First-principles data

[DFT-r2SCAN] RhBa2SbO6 (Fm-3m): volume-normalized absorption cross section of a small nanosphere in water (400–700 nm) = 4.2 μm²/μm³, volume-normalized absorption cross section of a small nanosphere in water (700–1350 nm) = 1.3 μm²/μm³
[DFT-r2SCAN] PdBa2Ge (Amm2): volume-normalized absorption cross section of a small nanosphere in water (400–700 nm) = 18 μm²/μm³, volume-normalized absorption cross section of a small nanosphere in water (700–1350 nm) = 5.9 μm²/μm³
[r2SCAN+U] Na3Mn4F12 (Im-3): volume-normalized absorption cross section of a small nanosphere in water (400–700 nm) = 0.44 μm²/μm³, volume-normalized absorption cross section of a small nanosphere in water (700–1350 nm) = 5.0 μm²/μm³
[DFT-r2SCAN] ZnCo4Ta (F-43m): volume-normalized absorption cross section of a small nanosphere in water (400–700 nm) = 12 μm²/μm³, volume-normalized absorption cross section of a small nanosphere in water (700–1350 nm) = 3.8 μm²/μm³